First-principles data

r²SCAN+D3(BJ)-ATM predicts that CF₂Y₂ (P3̄m1, #164) has a cell volume V (5 atoms) of 72.97 Å³.